Computed values

According to LDA, Mg2NiAu (Fm-3m) has a lowest zone-center optical phonon frequency (negative if imaginary) of 101.6 cm^-1.